triclinic HgAg₂Br₂I₂ [P1, No. 1], biaxially strained by +1.5% in the (010) plane, cell otherwise fixed
functional: AM05
strain energy Es: 1.370 meV/atom
average in-plane stress (σxx + σyy)/2 (tensile > 0): 0.399 GPa

rhombohedral InScO₃ [R3̄, No. 148]
functional: a model fitted to full electron-phonon transport (PBEsol, on bands fitted to HSE06's)
peak directionally averaged thermoelectric power factor for holes, predicted by a model fit to full matrix elements: 16 μW/(cm K²)
maximum n-type power factor (direction-averaged, from a model fitted to full matrix elements): 5.1 μW/(cm K²)

monoclinic CdP₂O₆ [C2/c, No. 15]
functional: hybrid DFT (HSE06)
optical dielectric constant: 2.52
RI: 1.59
Δn: 0.019
below-gap reflectance: 0.052
electronic polarizability: 9.85 Å³ per formula unit

YCo4B [P6/mmm], neutral B vacancy, B-rich
functional: DFT (r2SCAN)
defect formation energy (no ionic relaxation): 1.81 eV
total magnetic moment change ΔM: 1.3 Bohr magnetons

InAlAs (93.75% In)/Zn₀.₁₈₇₅Cd₀.₅Mg₀.₃₁₂₅Se heterostructure grown on ZnSe₀.₂₅Te₀.₇₅(110)
functional: HSE06 with spin–orbit coupling
remark: this method failed a lab check: barrier for electrons
conduction band discontinuity ΔEc (positive if higher in the second layer): 0.427 eV

orthorhombic Au₂Si [Cmc2₁, No. 36]
functional: r2SCAN+rVV10
remark: doubtful: it includes the strain energy of another functional's geometry
energy difference ΔE with respect to the Fm3̄m phase: 16.74 meV/atom

monoclinic BiCsN [C2/m, No. 12]
functional: r2SCAN+rVV10
R at λ = 450 nm: 25 %
R at λ = 550 nm: 26 %
R at λ = 633 nm: 29 %
R at λ = 650 nm: 30 %

La12Ni6Sn [Im-3]
functional: DFT (r2SCAN)
number of electrons outside the atoms per formula unit: 0.49

Pb3MoO6 [P21/m], (001) surface
functional: DFT (r2SCAN)
surface energy σ: 0.26 J m⁻²

hexagonal Al₃MgLa₅ [P6₃/mcm, No. 193]
functional: DFT (r2SCAN)
Fermi-level DOS projected onto La 5d orbitals (per eV per La atom): 1.25
Fermi-level DOS projected onto La 4f orbitals (per eV per La atom): 0.12
Fermi-level DOS projected onto Al 3p orbitals (per eV per Al atom): 0.45

monoclinic Pd₂Ni₂TiHf₂As₄ [Pm, No. 6]
functional: DFT (r2SCAN)
mean atomic volume: 16.4 A^3/atom

monoclinic GaCu₂CaF₈ [C2/m, No. 12]
functional: r2SCAN+U
principal EFG component Vzz at the Ca site: 4.93 ×10²¹ V/m²
ηQ(Ca): 0.43
modulus of the calcium nuclear quadrupole coupling e²Qq/h: 4.86 MHz
Ca NQR frequency ν_NQR (highest line): 1.02 MHz
principal EFG component Vzz at the Cu site: 9.12 ×10²¹ V/m²
ηQ(Cu): 0.55